First-principles data

crystal; symmetry; case; theory; remark; result
IrSrBa₂; Immm; -; PBEsol+DMFT at 600 K with a fixed double counting, paramagnetic; -; "DMFT gap in the paramagnetic phase 0.0 eV; DMFT mass enhancement 1.01; Sommerfeld parameter γ per f.u. in dynamical mean-field theory (DMFT) 7.2 mJ/(mol K²); highest DMFT-calculated instantaneous local moment along the quantization axis 0.92 Bohr magnetons; largest screened local moment along one axis from paramagnetic DMFT 0.01 Bohr magnetons"
V₄Cs₂O₉; I4̄2d; u: 7.8, double counting: following, bands: r2scan, kelvin: 600; r²SCAN+DMFT at 600 K with U = 7.8 eV, paramagnetic; -; "DMFT gap in the paramagnetic phase 1.4 eV; largest screened local moment along one axis from paramagnetic DMFT 0.99 Bohr magnetons; highest DMFT-calculated instantaneous local moment along the quantization axis 1.58 Bohr magnetons"
Pd₅Ni; P6̄m2; double counting: fixed, bands: pbesol, kelvin: 600; PBEsol+DMFT at 600 K with a fixed double counting, paramagnetic; -; "DMFT gap in the paramagnetic phase 0.0 eV; DMFT mass enhancement 1.51; Sommerfeld parameter γ per f.u. in dynamical mean-field theory (DMFT) 44.0 mJ/(mol K²); largest screened local moment along one axis from paramagnetic DMFT 0.64 Bohr magnetons; highest DMFT-calculated instantaneous local moment along the quantization axis 1.09 Bohr magnetons"
HfTaFe6; P-6m2; double counting: fixed, bands: r2scan, kelvin: 600; r²SCAN+DMFT at 600 K with a fixed double counting, paramagnetic; -; "DMFT gap in the paramagnetic phase 0.0 eV; largest screened local moment along one axis from paramagnetic DMFT 1.22 Bohr magnetons; highest DMFT-calculated instantaneous local moment along the quantization axis 2.08 Bohr magnetons"
VHgTe₂; P6₃/mmc; double counting: fixed, bands: r2scan, kelvin: 600; r²SCAN+DMFT at 600 K with a fixed double counting, paramagnetic; -; "DMFT gap in the paramagnetic phase 0.0 eV; largest screened local moment along one axis from paramagnetic DMFT 0.76 Bohr magnetons; highest DMFT-calculated instantaneous local moment along the quantization axis 1.96 Bohr magnetons"
AlCo₈Si₄; R3̄m; u: 6.9, double counting: fixed, bands: pbesol, kelvin: 600; PBEsol+DMFT at 600 K with U = 6.9 eV and a fixed double counting, paramagnetic; -; "DMFT gap in the paramagnetic phase 0.0 eV; DMFT mass enhancement 1.95; Sommerfeld parameter γ per f.u. in dynamical mean-field theory (DMFT) 102.3 mJ/(mol K²); largest screened local moment along one axis from paramagnetic DMFT 0.87 Bohr magnetons; highest DMFT-calculated instantaneous local moment along the quantization axis 1.57 Bohr magnetons"
Pd₆FeTm; Fm3̄m; double counting: fixed, bands: pbesol, kelvin: 600; PBEsol+DMFT at 600 K with a fixed double counting, paramagnetic; "4f levels left out; 4f moments left out"; "DMFT gap in the paramagnetic phase 0.0 eV; largest screened local moment along one axis from paramagnetic DMFT 3.10 Bohr magnetons; highest DMFT-calculated instantaneous local moment along the quantization axis 3.20 Bohr magnetons"
Fe₄Nb₄Si₇; I4/mmm; -; PBEsol+DMFT at 600 K with a fixed double counting, paramagnetic; -; "DMFT gap in the paramagnetic phase 0.0 eV; DMFT mass enhancement 1.47; Sommerfeld parameter γ per f.u. in dynamical mean-field theory (DMFT) 48.5 mJ/(mol K²); highest DMFT-calculated instantaneous local moment along the quantization axis 1.73 Bohr magnetons; long-time local moment from DMFT 0.47 Bohr magnetons"